Calculated properties

[r²SCAN] Ti2Ni2IrCuAl2 (space group P-4m2): DOS at the Fermi level = 0.59 per eV per atom
[r2SCAN+rVV10] BaYCuTe3 (space group P2_1/m): V_zz(Ba) = 2.40 ×10²¹ V/m², EFG asymmetry (Ba) = 0.03, Ba NQCC (absolute value) = 13.7 MHz, position of the highest-frequency peak in the barium NQR spectrum = 6.85 MHz, V_zz(Y) = -1.42 ×10²¹ V/m², EFG asymmetry (Y) = 0.06
[LDA] NaGaAs (space group C2/m), under biaxial strain of -2% in the (001) plane: theoretical energy gap = 0.18 eV
[r2SCAN+U] CeOCl (cerium oxychloride) (space group P4/nmm): G = 38.5 GPa, elastic modulus = 99.0 GPa, lateral contraction ratio ν = 0.29, theoretical density = 5.55 g/cm3, bulk modulus = 75.5 GPa, universal anisotropy factor A_U = 0.51; vs observed: density = 5.5 g/cm³ (tetragonal)
[HSE06+SOC] Ca2P2S6 (space group P2_1/c), mobile electrons: thermoelectric power at 900 K and a carrier density of 1e+18 cm⁻³ = -777 uV/K, thermoelectric power at 900 K and a carrier density of 1e+19 cm⁻³ = -579 uV/K, thermoelectric power at 900 K and a carrier density of 1e+20 cm⁻³ = -381 uV/K, thermoelectric power at 900 K and a carrier density of 1e+21 cm⁻³ = -187 uV/K
[LDA] K2LaYO4 (space group P2/m) (remark: doubtful): electron effective mass = 0.74 m_e
[r2SCAN+rVV10] Sb2Se (space group P2/m): theoretical E_g (with SOC) = 0.00 eV
[MACE-MPA-0 (machine-learned potential)] YMn2Ga2C (space group P4/mmm): arithmetic mean of the Voigt and Reuss shear moduli = 78.39 GPa, E_VRH = 193.2 GPa, C11 = 244.8 GPa, C12 = 75.83 GPa, C13 = 67.00 GPa, C33 = 184.7 GPa
[HSE06+SOC] anticotunnite lithium oxide, mobile electrons: thermoelectric power at room temperature and a carrier density of 1e+18 cm⁻³ = -461 uV/K, thermoelectric power at room temperature and a carrier density of 1e+19 cm⁻³ = -267 uV/K, thermoelectric power at room temperature and a carrier density of 1e+20 cm⁻³ = -101 uV/K, thermoelectric power at room temperature and a carrier density of 1e+21 cm⁻³ = -25 uV/K
[HSE06] CaF2 (calcium fluoride) (space group Fm-3m), vacancy–Y defect pair (VF–YCa): association energy (energy cost of separating the pair) for Fermi level at the host's own trapped hole's level = -0.62 eV, association energy (energy cost of separating the pair) for Fermi energy at mid-gap = -0.62 eV, association energy (energy cost of separating the pair) for neutral pair from neutral constituents = 1.27 eV
[r2SCAN+rVV10] Y4GaTeSe2 (space group P2/m): theoretical E_g (with SOC) = 0.00 eV
[r²SCAN] Ra2YbAg5S6 (space group C2/m): centroid of the occupied S 3p PDOS (E_F = 0) = -2.40 eV